Simulation summary

formula, symmetry, case, method, remark, result
MnHC2O3, P21/c, -, DFT-r2SCAN, -, elastic stiffness constant C11 76.4 GPa; elastic stiffness constant C12 30.6 GPa; elastic stiffness constant C13 33.0 GPa; elastic stiffness constant C22 115 GPa; elastic stiffness constant C23 42.1 GPa; elastic stiffness constant C33 109 GPa
Hg2ZnTe3, "I4/mmm, #139", -, MACE-MPA-0 (machine-learned potential), -, lowest zone-center optical phonon frequency (negative if imaginary) -61.11 1/cm
ordered In0.5GaAl0.5O3, "P1, #1", -, r2SCAN+D3(BJ), -, conduction-band effective mass 0.28 m_0
LaY3Mg, C2/m, -, DFT-r2SCAN, -, Fermi-level density of states 0.85 per eV per atom
Zn2MnWS6, "P1, #1", -, r2SCAN+rVV10, -, E_f -0.83 eV/atom
Ge2S5, "P-1, #2", -, r2SCAN+rVV10, -, maximum phonon frequency 499 1/cm; average phonon frequency 239 1/cm; first-moment Debye temperature 458 K; maximum phonon gap 105 1/cm; zero-point energy correction 44.4 meV atom⁻¹; heat capacity per unit mass at constant volume and 298 K 0.499 J g⁻¹ K⁻¹
LiGeBO4, I-4, Be on B's site, r2SCAN with HSE06 band edges, further charges may be stable, zero-phonon line for electron capture in charge state 0 5.09 eV; reorganisation energy λ for electron capture by a centre of charge 0 1.34 eV; mean phonon energy Eph for capture of an electron by the 0 charge state 79 meV; lower bound to the Huang-Rhys S factor for electron capture at a centre in charge state 0 17.0; classical ΔEb for nonradiative electron capture at charge 0 2.62 eV; PL band maximum ħω_max for radiative capture of a CBM electron in charge state 0 3.75 eV
monoclinic ZrO2, P21/c, La on Zr's site next to Sc on Zr's site, DFT-HSE06, the host may rearrange around La_Zr–Sc_Zr(+1); a lower state of La_Zr–Sc_Zr(+1) may be missing; shallow levels aren't counted, most positive stable charge state 1 e
FeGe, "C2/m, #12", at 600 K, DFT-r2SCAN, -, frequency at 50% cumulative lattice thermal conductivity 75 1/cm; frequency at 90% cumulative lattice thermal conductivity 208 1/cm
Sc2Pt2Zn15, "R-3m, #166", -, DFT-r2SCAN, -, ρ × λ (worst axis) 18.4 ×10⁻¹⁶ Ω m²
V4Co2N, Fd-3m, -, DFT-r2SCAN, -, average V Bader charge 0.98 e; average Co Bader charge -1.07 e; average N Bader charge -1.76 e
YMgIn, "P6_3/mmc, #194", -, DFT-r2SCAN, -, L* (CIELAB colour) 72; redness (a*) 4; b* coordinate in CIELAB colour space 2; chroma in the CIE L*a*b* colour space 4
MgCd2S3, "Imm2, #44", Cd-site Tb (Tb_Cd), DFT-HSE06, 4f levels left out, donor level (+1/0) above Ev 2.73 eV; donor level (+1/0) below Ec 0.05 eV
CsCuO, Cmcm, electrons, r2SCAN with spin–orbit coupling, "The undoped crystal's own electrons and holes change the coefficient by 10 μV/K or more up to 10¹⁸ per cm³ at 900 K, and the second set's often at heavier doping and lower temperature too. Those values hang on the gap, and on giving electrons and holes the same relaxation time. r2SCAN usually makes a gap too narrow. HSE06 gives these bands a gap of 2.20 eV", Seebeck coefficient S at T = 600 K and doping concentration 1e+18 cm⁻³ -632 μV/K; Seebeck coefficient S at T = 600 K and doping concentration 1e+19 cm⁻³ -434 μV/K; Seebeck coefficient S at T = 600 K and doping concentration 1e+20 cm⁻³ -242 μV/K; Seebeck coefficient S at T = 600 K and doping concentration 1e+21 cm⁻³ -83 μV/K
PtNiSi, "P4_2/mmc, #131", -, DFT (LDA), -, K0 217 GPa
film of NiAs (10-10) [P6_3/mmc] on LaCuOSe (100) [P4/nmm], -, -, r2SCAN+rVV10 with HSE06 band edges, this method failed a lab check: a barrier's change between two metals on one substrate, Schottky barrier height for electrons 1.92 eV; Schottky barrier height for holes 0.70 eV
AgFeO2, C2/c, -, r2SCAN+U, -, m* of holes at 9° from the normal to (001) 0.97 m_0; hole band mass in a direction inclined at 9° to [100] 4.2 m_0; hole effective mass along the b axis 4.3 m_0
wurtzite ZnO, -, "vanadium interstitial migration, triply positive, unpaired electrons: 2", DFT-HSE06, "In r2SCAN a form with the displaced host atom further from the guest, or the host further rearranged, lies up to 0.3 eV below the lowest compact form; this method missed its lab check", three-dimensional diffusion barrier 1.28 eV
GeO2 (10-11) [P3_121]/ZrGeO4 (001) [I4_1/a] stack, -, -, r2SCAN+rVV10 with HSE06 band edges, -, valence band offset ΔEv (positive if lower in ZrGeO4) 0.164 eV
BaMn2F6, "P-31m, #162", spins up-up-down, DFT-r2SCAN, -, magnetic moment 0.37 μB/atom
YSc2Cu4Ge4, Immm, -, DFT-r2SCAN, -, Fermi-level density of states 0.19 per eV per atom
Ba4YCuW2O12, "P4/mmm, #123", -, DFT-r2SCAN, -, elastic stiffness constant C11 218 GPa; elastic stiffness constant C12 92.0 GPa; elastic stiffness constant C13 85.7 GPa; elastic stiffness constant C33 209 GPa; elastic stiffness constant C44 59.5 GPa; elastic stiffness constant C66 64.1 GPa
Zr3TaFe4, P4/mmm, -, DFT-r2SCAN, -, elastic stiffness constant C11 288 GPa; elastic stiffness constant C12 85.0 GPa; elastic stiffness constant C13 87.7 GPa; elastic stiffness constant C33 272 GPa; elastic stiffness constant C44 43.3 GPa; elastic stiffness constant C66 47.1 GPa
TiC (100) [Fm-3m]/IrO2 (110) [P4_2/mnm] interface, -, -, r2SCAN+rVV10, -, W_sep 3.05 J/m^2; smallest cross-interface atomic separation 1.41 Å; contact potential difference Φ(TiC) − Φ(IrO2) -1.39 eV
MoSe3, "P6_322, #182", -, DFT-PBEsol, -, "near-Fermi-level density of states (DOS, window half-width ≈ 0.2 eV) 0.785 states/eV per atom"
KBeInF4, "P2_1/m, #11", -, r2SCAN+rVV10, -, hole effective mass along the b axis 0.13 m_0; a-axis hole effective mass 2.0 m_0
MgNi2O4(110), "I4_1/amd, #141", terminated by half a layer of Mg over 2 O, DFT-r2SCAN, -, mean specific surface energy 1.29 J/m^2; mean direction-averaged surface stress (tensile positive) 3.1 N/m
spinel Co3Se4, "Fd-3m, #227", at 600 K, DFT-r2SCAN, -, frequency at 50% cumulative lattice thermal conductivity 61 1/cm; frequency at 90% cumulative lattice thermal conductivity 148 1/cm
Sc6CO2N2, "C2/m, #12", -, DFT-r2SCAN, -, L* (CIELAB colour) 60; redness (a*) 7; b* coordinate in CIELAB colour space 1; chroma in the CIE L*a*b* colour space 7
NaCuInBr6, "C2, #5", -, r2SCAN+rVV10, -, conduction-band effective mass 8.20 m_0
Cs2KInBr4, "P2/m, #10", -, DFT-r2SCAN, doubtful, orientationally averaged effective hole mass (harmonic average) 1.344 m_0
K2Ag, "P6/mmm, #191", -, DFT-r2SCAN, -, unscreened free-carrier plasma energy ħω_p 3.57 eV; smallest principal Drude plasma energy ħω_p 3.48 eV; −Re(ε)/Im(ε) at a wavelength of 633 nm 0.52; opaque-surface solar absorptance α_sol 44 %